Computed values

r2SCAN+rVV10 gives lithium formate monohydrate (CH3LiO3) a vibrational entropy at 50 K of 11.2 J/(mol K), a vibrational entropy at 100 K of 34.4 J/(mol K), a vibrational entropy at 200 K of 78.4 J/(mol K), a vibrational entropy at 298 K of 113.6 J/(mol K), a vibrational entropy at 600 K of 196.8 J/(mol K) and a vibrational entropy at 1000 K of 273.6 J/(mol K).
r2SCAN+rVV10 predicts that BeCdTe2 [Pmc21, no. 26] has a vibrational entropy at 50 K of 26.0 J/(mol K), a vibrational entropy at 100 K of 62.0 J/(mol K), a vibrational entropy at 200 K of 113.2 J/(mol K), a vibrational entropy at 298 K of 148.0 J/(mol K), a vibrational entropy at 600 K of 214.4 J/(mol K) and a vibrational entropy at 1000 K of 264.4 J/(mol K).
r2SCAN predicts that CuWO4 [P-1] has a vibrational entropy at 50 K of 10.8 J/(mol K), a vibrational entropy at 100 K of 33.6 J/(mol K), a vibrational entropy at 200 K of 81.0 J/(mol K), a vibrational entropy at 298 K of 121.2 J/(mol K), a vibrational entropy at 600 K of 208.8 J/(mol K) and a vibrational entropy at 1000 K of 280.8 J/(mol K).
r2SCAN+rVV10 gives ordered Sr0.5Ca0.5P [P-62m, no. 189] a vibrational entropy at 50 K of 4.4 J/(mol K), a vibrational entropy at 100 K of 17.8 J/(mol K), a vibrational entropy at 200 K of 42.8 J/(mol K), a vibrational entropy at 298 K of 60.4 J/(mol K), a vibrational entropy at 600 K of 93.8 J/(mol K) and a vibrational entropy at 1000 K of 119.0 J/(mol K).
r2SCAN+rVV10 gives NdBr3 [Cmcm] a vibrational entropy at 50 K of 27.2 J/(mol K), a vibrational entropy at 100 K of 71.6 J/(mol K), a vibrational entropy at 200 K of 132.4 J/(mol K), a vibrational entropy at 298 K of 170.8 J/(mol K), a vibrational entropy at 600 K of 239.6 J/(mol K) and a vibrational entropy at 1000 K of 290.4 J/(mol K). When NdBr3 (Cmcm) is measured, the standard entropy is 194.1 J/(mol K) (298.15 K).
r2SCAN gives RhAgGeS4 [Imma, no. 74] a vibrational entropy at 50 K of 16.8 J/(mol K), a vibrational entropy at 100 K of 54.6 J/(mol K), a vibrational entropy at 200 K of 130.9 J/(mol K), a vibrational entropy at 298 K of 189.7 J/(mol K), a vibrational entropy at 600 K of 303.8 J/(mol K) and a vibrational entropy at 1000 K of 391.3 J/(mol K).
r2SCAN+rVV10 gives Mg3CdSe4 [P-43m] a vibrational entropy at 50 K of 41.6 J/(mol K), a vibrational entropy at 100 K of 104.8 J/(mol K), a vibrational entropy at 200 K of 207.2 J/(mol K), a vibrational entropy at 298 K of 278.4 J/(mol K), a vibrational entropy at 600 K of 412.8 J/(mol K) and a vibrational entropy at 1000 K of 513.6 J/(mol K).
r2SCAN predicts that IrLiK3O4 [C2/c, no. 15] has a vibrational entropy at 50 K of 27.0 J/(mol K), a vibrational entropy at 100 K of 81.0 J/(mol K), a vibrational entropy at 200 K of 172.8 J/(mol K), a vibrational entropy at 298 K of 241.2 J/(mol K), a vibrational entropy at 600 K of 381.6 J/(mol K) and a vibrational entropy at 1000 K of 492.3 J/(mol K).
r2SCAN gives GaBa3O4F [I4/mcm, no. 140] a vibrational entropy at 50 K of 33.3 J/(mol K), a vibrational entropy at 100 K of 95.4 J/(mol K), a vibrational entropy at 200 K of 198.0 J/(mol K), a vibrational entropy at 298 K of 271.8 J/(mol K), a vibrational entropy at 600 K of 416.7 J/(mol K) and a vibrational entropy at 1000 K of 528.3 J/(mol K).
r2SCAN+rVV10 gives H6OF4 [P-1, no. 2] a vibrational entropy at 50 K of 23 J/(mol K), a vibrational entropy at 100 K of 62 J/(mol K), a vibrational entropy at 200 K of 124 J/(mol K), a vibrational entropy at 298 K of 172 J/(mol K), a vibrational entropy at 600 K of 284 J/(mol K) and a vibrational entropy at 1000 K of 387 J/(mol K).
r2SCAN+U predicts that NiCoP2O7 [C2] has a vibrational entropy at 50 K of 13 J/(mol K), a vibrational entropy at 100 K of 46 J/(mol K), a vibrational entropy at 200 K of 121 J/(mol K), a vibrational entropy at 298 K of 185 J/(mol K), a vibrational entropy at 600 K of 332 J/(mol K) and a vibrational entropy at 1000 K of 460 J/(mol K).
r2SCAN gives La3SbO7 [Cmcm, no. 63] a vibrational entropy at 50 K of 21 J/(mol K), a vibrational entropy at 100 K of 70 J/(mol K), a vibrational entropy at 200 K of 172 J/(mol K), a vibrational entropy at 298 K of 254 J/(mol K), a vibrational entropy at 600 K of 426 J/(mol K) and a vibrational entropy at 1000 K of 561 J/(mol K).
r2SCAN predicts that CsUO3Cl [P21/m] has a vibrational entropy at 50 K of 34.2 J/(mol K), a vibrational entropy at 100 K of 79.8 J/(mol K), a vibrational entropy at 200 K of 148.2 J/(mol K), a vibrational entropy at 298 K of 196.2 J/(mol K), a vibrational entropy at 600 K of 291.0 J/(mol K) and a vibrational entropy at 1000 K of 364.8 J/(mol K).
r2SCAN predicts that RhGaO3 [R-3, no. 148] has a vibrational entropy at 50 K of 2.5 J/(mol K), a vibrational entropy at 100 K of 14.5 J/(mol K), a vibrational entropy at 200 K of 48.0 J/(mol K), a vibrational entropy at 298 K of 80.0 J/(mol K), a vibrational entropy at 600 K of 153.0 J/(mol K) and a vibrational entropy at 1000 K of 213.5 J/(mol K).
r2SCAN+rVV10 gives EuCl3·6H2O [P2/c, no. 13] a vibrational entropy at 50 K of 40 J/(mol K), a vibrational entropy at 100 K of 117 J/(mol K), a vibrational entropy at 200 K of 260 J/(mol K), a vibrational entropy at 298 K of 374 J/(mol K), a vibrational entropy at 600 K of 623 J/(mol K) and a vibrational entropy at 1000 K of 834 J/(mol K). As measured, EuCl3·6H2O (P2/c) has a standard entropy of 407 J/(mol K) for EuCl3(H2O)6 (298 K).
r2SCAN predicts that LiNa3P2O7 [C2221, no. 20] has a vibrational entropy at 50 K of 20 J/(mol K), a vibrational entropy at 100 K of 69 J/(mol K), a vibrational entropy at 200 K of 168 J/(mol K), a vibrational entropy at 298 K of 248 J/(mol K), a vibrational entropy at 600 K of 429 J/(mol K) and a vibrational entropy at 1000 K of 581 J/(mol K).